r2SCAN+rVV10 run on Cs2Bi2US6 (C2/m) finished: n(Cs 5p) per atom summed over filled states = 6.0, occupied Cs 5p band centre relative to the VBM = -8.99 eV, n(Bi 6s) per atom summed over filled states = 2.0, occupied Bi 6s band centre relative to the VBM = -10.44 eV, n(Bi 6p) per atom summed over filled states = 2.1, n(U 6d) per atom summed over filled states = 2.3
r²SCAN run on BaIr₂Al₃ (Cmcm) finished: n(Ba 5p) per atom summed over filled states = 5.9, barium 5p band centre (filled states only, Fermi level at zero) = -13.68 eV, n(Ir 5d) per atom summed over filled states = 8.3, iridium 5d band centre (filled states only, Fermi level at zero) = -2.91 eV, n(Al 3p) per atom summed over filled states = 2.3, aluminum 3p band centre (filled states only, Fermi level at zero) = -3.34 eV
r2SCAN+rVV10 run on Cs₂AuBr₇ (I4/mmm) finished: n(Cs 5p) per atom summed over filled states = 6.0, occupied Cs 5p band centre relative to the VBM = -6.98 eV, n(Au 5d) per atom summed over filled states = 9.2, occupied Au 5d band centre relative to the VBM = -3.81 eV, n(Br 4p) per atom summed over filled states = 5.3, occupied Br 4p band centre relative to the VBM = -1.67 eV
r2SCAN+rVV10 run on CaLuAuTe₃ (P2₁/m) finished: n(Lu 5d) per atom summed over filled states = 2.1, n(Lu 4f) per atom summed over filled states = 14, occupied Lu 4f band centre relative to the VBM = -5.52 eV, n(Au 5d) per atom summed over filled states = 9.8, occupied Au 5d band centre relative to the VBM = -4.50 eV, n(Te 5s) per atom summed over filled states = 1.8
r²SCAN run on YScCuAl (F4̄3m) finished: n(Al 3p) per atom summed over filled states = 2.7, aluminum 3p band centre (filled states only, Fermi level at zero) = -1.86 eV
r²SCAN run on Ag2Ga5Al4 (C2/m) finished: n(Ag 4d) per atom summed over filled states = 9.7, silver 4d band centre (filled states only, Fermi level at zero) = -5.56 eV, n(Ga 4s) per atom summed over filled states = 1.2, gallium 4s band centre (filled states only, Fermi level at zero) = -5.50 eV, n(Ga 4p) per atom summed over filled states = 1.9, gallium 4p band centre (filled states only, Fermi level at zero) = -4.18 eV
r²SCAN run on Ag₂Au₈Ge (P4/mmm) finished: n(Ag 4d) per atom summed over filled states = 9.9, silver 4d band centre (filled states only, Fermi level at zero) = -4.62 eV, n(Au 5d) per atom summed over filled states = 9.7, gold 5d band centre (filled states only, Fermi level at zero) = -4.42 eV, n(Ge 4s) per atom summed over filled states = 1.6, germanium 4s band centre (filled states only, Fermi level at zero) = -9.03 eV
r2SCAN+U run on Cs₂CrCl₅·4H₂O (C2/c) finished: n(Cs 5p) per atom summed over filled states = 6.0, occupied Cs 5p band centre relative to the VBM = -5.97 eV, n(Cr 3d) per atom summed over filled states = 4.1, occupied Cr 3d band centre relative to the VBM = -1.87 eV, n(O 2p) per atom summed over filled states = 5.0, occupied O 2p band centre relative to the VBM = -4.81 eV
r²SCAN run on Mn₃S₄ (P1̄) finished: n(Mn 3d) per atom summed over filled states = 5.3, manganese 3d band centre (filled states only, Fermi level at zero) = -3.51 eV, n(S 3p) per atom summed over filled states = 4.8, sulfur 3p band centre (filled states only, Fermi level at zero) = -3.65 eV
r2SCAN+rVV10 run on RbAgSnTe₃ (P2₁/m) finished: n(Sn 5p) per atom summed over filled states = 2.2, n(Te 5s) per atom summed over filled states = 1.8, tellurium 5s band centre (filled states only, Fermi level at zero) = -10.96 eV, n(Te 5p) per atom summed over filled states = 4.6, tellurium 5p band centre (filled states only, Fermi level at zero) = -2.23 eV
r2SCAN+rVV10 run on C₅H₃Cl₂NS₅ (P1̄) finished: n(C 2p) per atom summed over filled states = 2.6, occupied C 2p band centre relative to the VBM = -5.41 eV, n(H 1s) per atom summed over filled states = 0.6, occupied H 1s band centre relative to the VBM = -5.72 eV, n(N 2p) per atom summed over filled states = 2.7, occupied N 2p band centre relative to the VBM = -5.79 eV
r²SCAN run on LaRh2Bi (Pnma) finished: n(La 5d) per atom summed over filled states = 2.2, lanthanum 5d band centre (filled states only, Fermi level at zero) = -2.62 eV, n(La 4f) per atom summed over filled states = 0.2, lanthanum 4f band centre (filled states only, Fermi level at zero) = -1.81 eV, n(Rh 4d) per atom summed over filled states = 8.4, rhodium 4d band centre (filled states only, Fermi level at zero) = -2.18 eV
r²SCAN run on Cu3SiS4 (Pmn21) finished: n(Cu 3d) per atom summed over filled states = 9.7, copper 3d band centre (filled states only, Fermi level at zero) = -2.03 eV, n(Si 3p) per atom summed over filled states = 2.2, n(S 3p) per atom summed over filled states = 4.8, sulfur 3p band centre (filled states only, Fermi level at zero) = -4.00 eV
r²SCAN run on Ti₃GaC₂ MAX phase finished: n(C 2p) per atom summed over filled states = 3.4, carbon 2p band centre (filled states only, Fermi level at zero) = -3.31 eV
r²SCAN run on YNi₂In₃ (P6/mmm) finished: n(In 5p) per atom summed over filled states = 2.4, indium 5p band centre (filled states only, Fermi level at zero) = -3.38 eV
r²SCAN run on SrCa₂Pd (Cmcm) finished: n(Pd 4d) per atom summed over filled states = 9.7, palladium 4d band centre (filled states only, Fermi level at zero) = -2.93 eV
r²SCAN run on Pd₆AuTe (Fm3̄m) finished: n(Pd 4d) per atom summed over filled states = 9.4, palladium 4d band centre (filled states only, Fermi level at zero) = -2.48 eV, n(Au 5d) per atom summed over filled states = 9.7, gold 5d band centre (filled states only, Fermi level at zero) = -4.16 eV, n(Te 5s) per atom summed over filled states = 1.7, tellurium 5s band centre (filled states only, Fermi level at zero) = -12.67 eV
r2SCAN+U run on Ba₂CaCu₂ZnO₆ (P4/mmm) finished: n(Ba 5p) per atom summed over filled states = 5.9, occupied Ba 5p band centre relative to the VBM = -11.69 eV, n(Cu 3d) per atom summed over filled states = 9.2, occupied Cu 3d band centre relative to the VBM = -4.00 eV, n(Zn 3d) per atom summed over filled states = 9.8, occupied Zn 3d band centre relative to the VBM = -7.42 eV
r²SCAN run on ordered Sr₁.₅Ca₀.₅Au (C2/m) finished: n(Au 5d) per atom summed over filled states = 9.9, gold 5d band centre (filled states only, Fermi level at zero) = -4.84 eV
r²SCAN run on Th₂N₂Se (P3̄m1) finished: n(Th 6d) per atom summed over filled states = 1.9, occupied Th 6d band centre relative to the VBM = -2.57 eV, n(Th 5f) per atom summed over filled states = 0.6, occupied Th 5f band centre relative to the VBM = -1.49 eV, n(N 2p) per atom summed over filled states = 3.9, occupied N 2p band centre relative to the VBM = -1.82 eV
r²SCAN run on ordered W₀.₅Mo₀.₅ (Cmmm) finished: n(W 5d) per atom summed over filled states = 4.9, tungsten 5d band centre (filled states only, Fermi level at zero) = -3.15 eV, n(Mo 4d) per atom summed over filled states = 5.2, molybdenum 4d band centre (filled states only, Fermi level at zero) = -3.08 eV
r2SCAN+rVV10 run on Rb₃NaAg₂As₂ (Pm) finished: n(Rb 4p) per atom summed over filled states = 6.0, occupied Rb 4p band centre relative to the VBM = -11.82 eV, n(Ag 4d) per atom summed over filled states = 9.8, occupied Ag 4d band centre relative to the VBM = -4.00 eV, n(As 4s) per atom summed over filled states = 1.8, occupied As 4s band centre relative to the VBM = -9.51 eV
r²SCAN run on HfPd12Sn3 (P4/mmm) finished: n(Sn 5p) per atom summed over filled states = 2.4, tin 5p band centre (filled states only, Fermi level at zero) = -4.40 eV
r²SCAN run on Mg₂Pt₂ZnSi (Ibam) finished: n(Pt 5d) per atom summed over filled states = 9.3, platinum 5d band centre (filled states only, Fermi level at zero) = -3.97 eV, n(Zn 3d) per atom summed over filled states = 10, zinc 3d band centre (filled states only, Fermi level at zero) = -7.67 eV, n(Si 3p) per atom summed over filled states = 3.0, silicon 3p band centre (filled states only, Fermi level at zero) = -5.12 eV